Computed values

We ran r²SCAN on Cu (Fm-3m) and found that its unit cell volume (4 atoms) is 45.78 Å³.
We ran r²SCAN on Zr3Co4Ge4 (Immm) and found that its cell volume V (22 atoms) is 330.7 Å³.
When AlAs$_{2}$Ga$_{3}$In$_{4}$P$_{6}$ (#6) is calculated with GGA-PBE, the unit cell volume is 388.9 Å³, the number of formula units Z is 1 and the volume per atom is 24.31 Å³.
We ran HSE on TiMo (C2/m) and found that its cell volume (12 atoms) is 189.7 Å³ and its volume per atom is 15.81 Å³.
When AlAsInSb (#25) is calculated with AM05, the cell volume V is 228.5 Å³ and the number of formula units Z is 2.
We ran r²SCAN on L12 GePt$_{3}$ and found that its cell volume is 60.88 Å³ and its number of atoms in the cell is 4.
When rock-salt LuSe (Fm-3m) is calculated with r²SCAN, the volume of the conventional unit cell is 176.2 Å³ and the number of atoms in the cell is 8.
When Ir$_{4}$ScSn$_{3}$Sr$_{2}$ (#115) is calculated with r²SCAN, the unit cell volume is 220.8 Å³ and the number of atoms in the cell is 10.
We ran HSE06+D3 on zinc-blende GeSi (#216) and found that its unit cell volume (8 atoms) is 165.8 Å³.
When AlAsGe$_{2}$O$_{16}$Ti$_{4}$ (#51) is calculated with r²SCAN, the unit cell volume is 471.8 Å³, the number of formula units Z is 2 and the volume per atom is 9.830 Å³.
We ran PET-OMAD-S (machine-learned potential) on Al$_{4}$As$_{3}$Sb (#121) and found that its cell volume is 389.4 Å³ and its number of formula units Z is 2.
We ran GGA-PBEsol on HgKRbTe (#216) and found that its cell volume (16 atoms) is 579.2 Å³.
When Cu$_{2}$P$_{2}$O$_{7}$ (cupric pyrophosphate) (#63) is calculated with r2SCAN+rVV10, the volume of the unit cell is 997.0 Å³ and the number of formula units Z is 8.
When cubic double perovskite Cl$_{6}$Cs$_{2}$InK is calculated with GGA-PBEsol, the volume of the conventional unit cell is 1292 Å³ and the number of atoms in the cell is 40.
We ran LDA on MnTiCl6 (R-3) and found that its cell volume V (hexagonal axes) is 480.8 Å³, its number of formula units Z is 3 and its volume per atom is 20.03 Å³.
We ran GGA-PBEsol on Br$_{6}$RbScSn (#149) and found that its unit cell volume is 337.9 Å³ and its number of atoms in the cell is 9.
We ran PET-OMat-S (machine-learned potential) on B7N3P3As (Imm2) and found that its conventional cell volume is 262.4 Å³, its number of atoms in the cell is 28 and its volume per atom is 9.370 Å³.
We ran r²SCAN on Be2Sn2AsP3 (C2) and found that its conventional cell volume is 327.0 Å³, its number of formula units Z is 2 and its volume per atom is 20.44 Å³.
When LuAlO3 (P63/mmc) is calculated with r²SCAN, the unit cell volume is 112.9 Å³ and the number of formula units Z is 2.
We ran GGA-PBEsol on L11 CoPt and found that its unit cell volume (hexagonal axes) is 78.46 Å³ and its number of formula units Z is 3.
We ran r2SCAN+rVV10 on Gd$_{4}$PbSe$_{3}$ (#139) and found that its volume of the conventional unit cell is 420.3 Å³, its number of formula units Z is 2 and its volume per atom is 26.27 Å³.
We ran r²SCAN on MgSO$_{3}$·5H$_{2}$O (#1) and found that its volume of the unit cell is 166.0 Å³ and its number of formula units Z is 1.
We ran PBE+U on ZrTiO$_{4}$ (zirconium titanate) (#13) and found that its unit cell volume (12 atoms) is 159.8 Å³.
When C$_{14}$H$_{12}$Br$_{2}$HgN$_{2}$O$_{4}$ (#15) is calculated with r2SCAN+rVV10, the volume of the unit cell is 1590 Å³ and the number of atoms in the cell is 140.